crystal	symmetry	functional	interband ε2 (0.5 eV)	interband ε2 (0.75 eV)	interband ε2 (1 eV)	interband ε2 (1.25 eV)	interband ε2 (1.5 eV)	interband ε2 (2 eV)
CaRhZn4	F-43m	r²SCAN	52	16	8.4	3.7	8.5	33